compound; symmetry; functional; remark; result
Hf₂Ti₂NbN₅; R3̄m; PBEsol; -; unit cell volume (hexagonal axes, 30 atoms) 312.6 Å³
LaPtNiIn₂; P4/nmm; PET-OMat-S (machine-learned potential); -; unit cell volume (Z = 2) 221.7 Å³
CaPO3F; C2/m; r2SCAN; -; "unit cell volume 310.1 Å³; number of formula units Z 4; volume per atom 12.92 Å³"
Rb2Sn2O3; I213; r2SCAN; -; unit cell volume (Z = 4) 650.2 Å³
Sn₂Ge₄TeSe₅; P1; LDA; -; "unit cell volume 285.5 Å³; number of atoms in the cell 12; volume per atom 23.79 Å³"
ScHfN₂; P4/mmm; r2SCAN; -; unit cell volume (4 atoms) 45.66 Å³
Ag₃Au₂Sn; C2; r2SCAN-L; -; "unit cell volume 225.2 Å³; number of atoms in the cell 12; volume per atom 18.77 Å³"
CsAu₃S₂; P6₃/mmc; HSEsol; -; "unit cell volume 434.6 Å³; number of atoms in the cell 12"
Ti₄Mo; I4/m; PBEsol; -; unit cell volume (10 atoms) 162.2 Å³
body-centered tetragonal indium; -; r2SCAN+SOC; -; "unit cell volume (2 atoms) 52.33 Å³; volume per atom 26.17 Å³"
carobbiite (potassium fluoride); -; LDA; -; "unit cell volume 136.1 Å³; number of atoms in the cell 8"
BaTe2O7; P2/c; r2SCAN; -; "unit cell volume 289.0 Å³; number of atoms in the cell 20"
LiGaSnSe₄; Aem2; HSE06; -; "unit cell volume 750.6 Å³; number of formula units Z 4"
VWN₂; R3̄m; PET-OMAD-S (machine-learned potential); doubtful: it relaxed to a cell whose proportions differ from the given one's by over 8%; unit cell volume (hexagonal axes, 12 atoms) 111.1 Å³
MnOF; Pnma; PBE; -; unit cell volume (12 atoms) 161.5 Å³
Pu(BH₄)₃; Fm3̄c; r2SCAN; -; "unit cell volume 1440 Å³; number of atoms in the cell 128; volume per atom 11.25 Å³"
BiPdTe; P3̄m1; LDA; -; unit cell volume (Z = 2) 146.6 Å³
In₂O (indium(I) oxide); Pn3̄m; MACE-MPA-0 (machine-learned potential); -; unit cell volume (Z = 2) 133.3 Å³
CoSe; P63/mmc; MACE-MPA-0 (machine-learned potential); -; unit cell volume (4 atoms) 60.04 Å³
Ta3W2; R-3m; r2SCAN; -; "unit cell volume (hexagonal axes) 256.0 Å³; number of atoms in the cell 15; volume per atom 17.07 Å³"
heazlewoodite (trinickel disulfide); -; r2SCAN; -; unit cell volume (hexagonal axes, 15 atoms) 197.0 Å³
CrFe2Ni5; I4/mmm; r2SCAN; doubtful: it relaxed to a cell whose proportions differ from the given one's by over 8%; "unit cell volume 182.7 Å³; number of formula units Z 2"
η2-CuAl; C2/m; PBE; -; "unit cell volume 282.2 Å³; number of formula units Z 10"
Y₄Te₃Se₄; C2/m; r2SCAN; -; "unit cell volume 662.5 Å³; number of atoms in the cell 22"
Mg₂Al₄Se₇S; R3m; r2SCAN; -; unit cell volume (hexagonal axes, 42 atoms) 1019 Å³
Ag3Au2CuSn6; R-3; PBEsol; -; "unit cell volume (hexagonal axes, 36 atoms) 787.1 Å³; volume per atom 21.86 Å³"
CrBrI₂; Ama2; rVV10; not the ground state; "unit cell volume 527.6 Å³; number of formula units Z 4"
Sc₂Rh₄TlAl; P4/mmm; HSE06; -; unit cell volume (Z = 1) 125.4 Å³
InCrCl₃; Cc; r2SCAN+U+rVV10; -; unit cell volume (Z = 8) 990.4 Å³
alpha-bismuth(III) telluride; -; revTPSS; -; "unit cell volume (hexagonal axes) 524.1 Å³; number of formula units Z 3"
Hf₂NbBi; P4/mmm; r2SCAN; -; "unit cell volume 85.82 Å³; number of formula units Z 1; volume per atom 21.45 Å³"
CdHg3STe3; Pmm2; r2SCAN+D4; -; unit cell volume (8 atoms) 260.3 Å³